Calculated properties

Within Stillinger-Weber (force field), Zn$_{2}$SSe (space group Cm, #8) (ε_[100] = +1%, uniaxial) is found to have an energy relative to the unstrained cell of 0.536 meV/atom and a uniaxial stress, positive in tension of 0.829 GPa.

Sr$_{2}$Pd$_{5}$Cu$_{2}$Sb (space group P4/mbm, #127) was studied in DFT (r2SCAN), where its interband ε2 (0.5 eV) equals 34, its interband ε2 (0.75 eV) equals 20, its interband ε2 (1 eV) equals 18, its interband ε2 (1.25 eV) equals 26, its interband ε2 (1.5 eV) equals 27 and its interband ε2 (2 eV) equals 24.

Within DFT (r2SCAN), MgB$_{12}$C$_{2}$ (space group Imma, #74) is found to have a distance to the next valence band of 0.18 eV.

Within DFT (PBEsol), In$_{4}$GaSb$_{2}$As$_{3}$ (space group Cm, #8) is found to have a formation energy of -0.15 eV per atom.

Within DFT (r2SCAN), MnRuZn$_{2}$ (space group P4/mmm, #123) is found to have a formation energy of -0.17 eV per atom.

TiCoIr$_{2}$ (space group P4/mmm, #123) was studied in DFT (r2SCAN), where its interband ε2 (3 eV) equals 33 and its interband ε2 (5 eV) equals 8.8.

MnScWO6 (space group P42nm) was studied in r²SCAN+U, where its energy above hull equals 34 meV/atom and its density equals 6.20 g/cm³.

HfFeIrAl (space group F$\bar{4}$3m, #216) was studied in DFT (r2SCAN), where its rms displacement along one axis at 298 K (Hf) equals 0.051 Å, its rms displacement along one axis at 298 K (Fe) equals 0.059 Å, its rms displacement along one axis at 298 K (Ir) equals 0.052 Å and its rms displacement along one axis at 298 K (Al) equals 0.065 Å.

Within DFT (r2SCAN), Hf$_{2}$CoCu (space group P4/mmm, #123) is found to have an elastic constant (C11) of 209 GPa, an elastic constant (C12) of 97.9 GPa, an elastic constant (C13) of 113 GPa, an elastic constant (C33) of 214 GPa, an elastic constant (C44) of 72.7 GPa and an elastic constant (C66) of 75.6 GPa.

Within DFT (PBEsol), the (111) surface of Hf3Si2 (space group P4/mbm) is found to have a surface energy of 2.32 J/m².

Ag$_{2}$BeSnSe$_{4}$ (space group I$\bar{4}$, #82) (calculated at 300 K) was studied in r²SCAN+rVV10, where its frequency below which heat is carried (50%) equals 32 cm-1 and its frequency below which heat is carried (90%) equals 78 cm-1.

Within DFT (r2SCAN), Sr$_{2}$Au$_{4}$In$_{2}$Al (space group I4/mmm, #139) is found to have a field gradient Vzz (In) of 1.39 ×10²¹ V/m², a field gradient's asymmetry (In) of 0.00, a quadrupole coupling size (In) of 25.9 MHz, a highest NQR line (In) of 4.32 MHz, a field gradient Vzz (Al) of 3.21 ×10²¹ V/m² and a field gradient's asymmetry (Al) of 0.00.

Within DFT (r2SCAN), Y$_{6}$P$_{5}$Br (space group C2/m, #12) is found to have an interband ε2 (0.5 eV) of 6.0, an interband ε2 (0.75 eV) of 3.3, an interband ε2 (1 eV) of 2.3, an interband ε2 (1.25 eV) of 1.4, an interband ε2 (1.5 eV) of 0.95 and an interband ε2 (2 eV) of 2.1.

Sc3PdGa3 (space group C2/m) was studied in r²SCAN, for the best-conducting or the mean polarisation (remark: above a zero of ε1 at 2.55 eV that is too damped to count), where its energy of the lowest plasmon for the best-conducting or the mean polarisation equals 14.03 eV.

Within DFT (r2SCAN), TiCu$_{9}$In$_{2}$ (space group R$\bar{3}$m, #166) is found to have a resistivity times mean free path along worst axis of 18.9 ×10⁻¹⁶ Ω m².

Within optPBE-vdW, Ta$_{4}$Pt$_{4}$Si$_{3}$Ge (space group Pm, #6) (remark: doubtful: it includes the strain energy of another functional's geometry) is found to have an energy of mixing from TaPtSi and TaPtGe in the Pnma structure of -4.195 meV/atom.

Sr2IrAuC (space group P4/mmm) was studied in DFT (r2SCAN), where its mean Bader basin volume (Sr) equals 18.7 Å³, its mean Bader basin volume (Ir) equals 28.8 Å³, its mean Bader basin volume (Au) equals 35.6 Å³ and its mean Bader basin volume (C) equals 13.8 Å³.

Within r²SCAN+rVV10, La5Co2Te2 (space group Cmcm) is found to have an electrons per atom (filled shells, Te 5s) of 1.6, a band centre from the Fermi level (filled shells, Te 5s) of -11.96 eV, an electrons per atom (filled shells, Te 5p) of 4.4 and a band centre from the Fermi level (filled shells, Te 5p) of -3.74 eV.

Mn$_{2}$RhPt (space group I4/mmm, #139) was studied in DFT (PBEsol), where its plasma energy (carriers by spin, each) equals 2.9 eV, its states at Fermi level (carriers by spin, each) equals 0.42 per eV per atom, its electron phonon coupling lambda (carriers by spin, each) equals 0.34 and its transport electron phonon coupling (carriers by spin, each) equals 0.36.

K3NaMgCl6 (space group R-3c) was studied in r²SCAN+rVV10, where its field gradient Vzz (K) equals -0.81 ×10²¹ V/m², its field gradient's asymmetry (K) equals 0.83, its quadrupole coupling size (K) equals 1.18 MHz, its highest NQR line (K) equals 0.652 MHz, its field gradient Vzz (Na) equals -0.58 ×10²¹ V/m² and its field gradient's asymmetry (Na) equals 0.00.

Within RPBE, chalcopyrite CuGaSe2 (space group I-42d) is found to have an isotropic shear modulus of 27.4 GPa, an isotropic Young's modulus of 70.0 GPa, an isotropic Poisson's ratio of 0.278, an elastic constant C11 of 75.8 GPa, an elastic constant C12 of 40.7 GPa and an elastic constant C13 of 41.0 GPa.

Within DFT (r2SCAN), TiGeSi (space group Cmcm, #63) is found to have a plasma frequency of 3.03 eV, a rms Fermi velocity of 4.74 ×10⁵ m/s, a resistivity times mean free path of 26.4 ×10⁻¹⁶ Ω m², a lowest plasma frequency of 2.00 eV, a highest plasma frequency of 3.55 eV and a resistivity times mean free path along best axis of 19.8 ×10⁻¹⁶ Ω m².

the MgMoN$_{2}$ (10$\bar{1}$0)/AlInN$_{2}$ (100) [wurtzite (11-20)] interface was studied in r²SCAN+rVV10, where its work of separation equals 1.57 J/m², its shortest distance across equals 1.90 Å and its interface dipole equals -0.42 eV.

Within DFT (r2SCAN), SrRhZn (space group Pnma, #62) is found to have a reflectance (450 nm) of 54 %, a reflectance (550 nm) of 53 %, a reflectance (633 nm) of 51 % and a reflectance (650 nm) of 51 %.